First-principles data

- O4 Pr1 Sb1 (space group P2₁/c), evaluated at temperature T = 600 K: r2SCAN κL 2.1 W/(m K), isotopically pure κph 2.1 W/(m K), lattice contribution to the thermal conductivity with 100 nm grains 1.8 W/(m K), lattice thermal diffusivity αL 0.76 mm²/s, CV per unit volume 2.84 MJ/(m³ K), anharmonic phonon linewidth as a percentage of phonon frequency (weighted by heat capacity) 4.9